Computed values

amorphous Ba0.6Al0.4O0.73N0.31 on GaN
functional: dielectric-dependent PBE0
remark: a learned potential made the glass
calculated insulator band gap: 2.968 eV

a-Si0.7Lu0.3O1.85 deposited on 4H-SiC
functional: dielectric-dependent PBE0
remark: a learned potential made the glass
calculated insulator band gap: 7.935 eV

a-Hf0.9Ba0.1O1.9 deposited on Si
functional: dielectric-dependent PBE0
remark: a learned potential made the glass; this method failed its lab check
calculated insulator band gap: 6.055 eV

a-AlO1.09N0.27 deposited on Si3Ge
functional: dielectric-dependent PBE0
remark: a learned potential made the glass; this method failed its lab check
calculated insulator band gap: 5.922 eV

a-Hf0.7Ti0.3O2 deposited on Ge
functional: dielectric-dependent PBE0
remark: a learned potential made the glass; this method failed its lab check
calculated insulator band gap: 5.291 eV

amorphous Al0.8Mg0.2O1.4 on monolayer MoSe2
functional: dielectric-dependent PBE0
remark: a learned potential made the glass; this method failed its lab check
calculated insulator band gap: 6.983 eV

a-AlYO3 deposited on monolayer MoS2
functional: dielectric-dependent PBE0
remark: a learned potential made the glass; this method failed its lab check
calculated insulator band gap: 6.418 eV

a-Zr0.9Ti0.1O2 deposited on Si
functional: dielectric-dependent PBE0
remark: a learned potential made the glass; this method failed its lab check
calculated insulator band gap: 5.526 eV

a-SiTiO4 deposited on GaN
functional: dielectric-dependent PBE0
remark: a learned potential made the glass
calculated insulator band gap: 6.58 eV

a-Ge0.6B0.4O1.8 deposited on GaN
functional: dielectric-dependent PBE0
remark: a learned potential made the glass
calculated insulator band gap: 7.848 eV

amorphous Al0.7Y0.3O1.5 on SiGe
functional: dielectric-dependent PBE0
remark: a learned potential made the glass; this method failed its lab check
calculated insulator band gap: 6.580 eV